{"formula": "orthorhombic potassium cadmium trichloride", "sg": "Pnma, orthorhombic", "case": "hole carriers", "xc": "HSE06 + spin-orbit coupling", "absolute Seebeck coefficient S(T = 900 K) at doping level N = 1e+18 cm⁻³ [μV K⁻¹]": 836, "absolute Seebeck coefficient S(T = 900 K) at doping level N = 1e+19 cm⁻³ [μV K⁻¹]": 638, "absolute Seebeck coefficient S(T = 900 K) at doping level N = 1e+20 cm⁻³ [μV K⁻¹]": 439, "absolute Seebeck coefficient S(T = 900 K) at doping level N = 1e+21 cm⁻³ [μV K⁻¹]": 242}
{"formula": "hexagonal Ta₄InSnC₂", "sg": "P6̄m2, hexagonal", "xc": "r2SCAN", "EFG Vzz (In) [×10²¹ V/m²]": -20.0, "asymmetry parameter of the electric field gradient at In": 0.00, "magnitude of e²qQ/h at the In site [MHz]": 373, "highest nuclear quadrupole resonance frequency of indium [MHz]": 62.1, "EFG Vzz (Sn) [×10²¹ V/m²]": -22.0, "asymmetry parameter of the electric field gradient at Sn": 0.00}
{"formula": "rhombohedral Cd₆Ni", "sg": "R3̄, rhombohedral", "xc": "HSE12s", "calculated VBM–CBM gap [eV]": 0.00}
{"formula": "bismuth iridate (100) [Fd3̄m]/bismuth germanate (100) [I4̄3d]", "xc": "r2SCAN+rVV10", "minimum interfacial distance [angstrom]": 1.73, "interfacial dipole shift [eV]": -0.09}
{"formula": "monoclinic AsB₃O₆", "sg": "C2, monoclinic", "xc": "HSE06", "calculated minimum direct band gap [eV]": 6.484}
{"formula": "Na6CdSn2", "sg": "C2/m", "case": "at 2 GPa", "xc": "PET-OMat-S (machine-learned potential)", "average volume per atom [Å^3/atom]": 26.9}
{"formula": "Ti3Si5C8", "sg": "Cm", "case": "P substituting for Si (site 5 of 5), 1 in 10", "xc": "r2SCAN", "unit-cell parameter a [angstrom]": 21.06, "b-axis lattice constant [angstrom]": 3.150, "c-axis lattice parameter [angstrom]": 5.627, "⟨d⟩ from the doped site to its 4 NNs [angstrom]": 1.813, "relative change in volume per atom [%]": -0.561}
{"formula": "triclinic C₄H₈BF₄N₅", "sg": "P1̄, triclinic", "xc": "r2SCAN+rVV10", "mean net atomic charge of C from Bader analysis [e]": 1.17, "mean net atomic charge of H from Bader analysis [e]": 0.35, "mean net atomic charge of B from Bader analysis [e]": 2.52, "mean net atomic charge of N from Bader analysis [e]": -1.32, "mean net atomic charge of F from Bader analysis [e]": -0.86}
{"formula": "hexagonal Ta₄SnC₂Se", "sg": "P6̄m2, hexagonal", "case": "+3% [11̄00] uniaxial strain", "xc": "PET-MAD-S 1.6 (machine-learned potential)", "average volume per atom [Å^3/atom]": 15.4}
{"formula": "orthorhombic BaSbO₂Cl", "sg": "Cmcm, orthorhombic", "case": "antimony vacancy", "xc": "r2SCAN with HSE06 band edges", "remark": "further charges may be stable", "charge-state transition level (3-/2-) referenced to the VBM [eV]": 2.39, "charge-state transition level (3-/2-) under the CBM [eV]": 1.59}
{"formula": "tetragonal LiFeF₆", "sg": "P4₂nm, tetragonal", "xc": "r2SCAN+U", "heat of formation [eV per atom]": -2.18}
{"formula": "In2Al2N3As", "sg": "Cmm2", "case": "on the lattice of Ga2Al2N3As", "xc": "HSE06", "lowest zone-center optical phonon frequency (negative if imaginary) [cm⁻¹]": 89.39}
{"formula": "A15 niobium-germanium", "case": "+1.5% [001] uniaxial strain", "xc": "WC", "remark": "doubtful", "strain energy per atom [meV atom⁻¹]": 0.679}
{"formula": "Ba2Pd2Au", "sg": "C2/m", "xc": "r2SCAN", "free-carrier plasma energy without interband screening [eV]": 2.29, "lowest principal unscreened plasma frequency [eV]": 1.72, "first (lowest) plasmon energy [eV]": 20.24, "total solar absorptance of an opaque surface [%]": 55, "VLT (10 nm film) [%]": 38, "spectral width of the indefinite-permittivity range [eV]": 0.00}
{"formula": "tetragonal HfWNbC₃", "sg": "I4mm, tetragonal", "xc": "PBEsol", "lowest zone-center optical phonon frequency (negative if imaginary) [cm⁻¹]": 116.9}
{"formula": "monoclinic BeCuGaTe₃", "sg": "Cm, monoclinic", "xc": "SevenNet-0+D3(BJ) (machine-learned potential)", "lowest zone-center optical phonon frequency (negative if imaginary) [cm⁻¹]": 47.19}
{"formula": "rhombohedral Al₂Si₅C₅N₂", "sg": "R3m, rhombohedral", "xc": "r2SCAN", "high-frequency dielectric constant ε∞ (r2SCAN)": 5.88}
{"formula": "indium oxybromide/hafnium nitride iodide heterobilayer", "xc": "r2SCAN+rVV10 with HSE06 band edges", "remark": "this method failed a lab check: barrier for holes", "hole barrier from HfNI into InOBr [eV]": 2.74}
{"formula": "rhombohedral germanium arsenide", "sg": "R3m, rhombohedral", "xc": "r2SCAN+rVV10", "mean atoms-in-molecules (AIM) basin volume for Ge [Å³]": 20.1, "mean atoms-in-molecules (AIM) basin volume for As [Å³]": 28.1}
{"formula": "4H-silicon carbide", "sg": "P6₃mc, hexagonal", "case": "pair made of phosphorus on the carbon site and an oxygen interstitial", "xc": "HSE06", "remark": "shallow levels aren't counted", "most negative stable charge state [e]": -1}
{"formula": "monoclinic rubidium dihydrogen phosphite", "sg": "P2₁/c, monoclinic", "case": "terbium on the rubidium site, Wyckoff position 4e at (0.05, 0.02, 0.23)", "xc": "r2SCAN with HSE06 band edges", "remark": "further charges may be stable; 4f levels left out", "charge-state transition level (0/2+) referenced to the VBM [eV]": 4.94, "charge-state transition level (0/2+) under the CBM [eV]": 3.16}
{"formula": "cubic MgCd₃Se₄", "sg": "P4̄3m, cubic", "case": "lithium on the cadmium site, Δμ at the growth limit of lowest defect ΔHf", "xc": "r2SCAN+rVV10 with HSE06 band edges", "remark": "further charges may be stable", "formation energy (EF = Eg/2) [eV]": 0.43}
{"formula": "monoclinic Ba₈RhPdAu₂", "sg": "P2/m, monoclinic", "xc": "r2SCAN", "heat of formation [eV per atom]": -0.47}
{"formula": "triclinic C₈H₆ClN₃O₂S₄", "sg": "P1̄, triclinic", "xc": "r2SCAN+rVV10", "elastic tensor component C11 [GPa]": 14.4, "elastic tensor component C12 [GPa]": 13.0, "elastic tensor component C13 [GPa]": 7.5, "elastic tensor component C22 [GPa]": 22.5, "elastic tensor component C23 [GPa]": 11.6, "elastic tensor component C33 [GPa]": 23.9}
{"formula": "(103)-oriented tetragonal NbMn₂ surface", "sg": "I4/mmm, tetragonal", "xc": "r2SCAN+rVV10", "E_vac − EF [eV]": 4.52}
{"formula": "(110)-oriented tetragonal MgCo₅Ga₄ surface", "sg": "P4/mmm, tetragonal", "case": "8.1-Å-thick slab", "xc": "HISS", "remark": "doubtful", "maximum local spin moment [μ_B]": 1.862}
{"formula": "hexagonal titanium arsenide", "sg": "P6̄m2, hexagonal", "case": "biaxial ε∥ = -3%, (0001) plane", "xc": "HSE12s", "lowest zone-center optical phonon frequency (negative if imaginary) [cm⁻¹]": 258.3}
{"formula": "(110)-oriented orthorhombic ZrCrSi₂ surface", "sg": "Pbam, orthorhombic", "case": "terminated by 2 Si, with 2 Zr beneath", "xc": "r2SCAN", "surface energy per unit area [J m⁻²]": 1.76}
{"formula": "Mg2CuAu4Sn", "sg": "R-3m", "xc": "r2SCAN", "Cu 3d electron count per atom (filled states)": 9.8, "occupied Cu 3d band center relative to the Fermi level [eV]": -2.55, "Au 5d electron count per atom (filled states)": 9.8, "occupied Au 5d band center relative to the Fermi level [eV]": -5.08, "Sn 5s electron count per atom (filled states)": 1.7, "occupied Sn 5s band center relative to the Fermi level [eV]": -7.58}
{"formula": "tetragonal SrTiO3", "sg": "I4/mcm", "case": "Sr vacancy", "xc": "r2SCAN with HSE06 band edges", "remark": "further charges may be stable; By its imaginary polar vibration the perfect crystal would distort at 0 K, and these numbers are for the undistorted form", "zero-phonon line (ZPL) for electron capture at q = +2 [eV]": 2.87, "dFC (electron capture, initial charge state +2) [eV]": 3.12}
{"formula": "lithium peroxide (0001) [P6₃/mmc]/rhodium trifluoride (011̄2) [R3̄c]", "xc": "r2SCAN+rVV10", "W_sep [J m⁻²]": 1.07, "minimum interfacial distance [angstrom]": 1.71, "interfacial dipole shift [eV]": -4.41}
{"formula": "LiMgIn3P4", "sg": "I222", "xc": "r2SCAN+rVV10", "rigidity modulus [GPa]": 35, "Young's modulus E [GPa]": 89}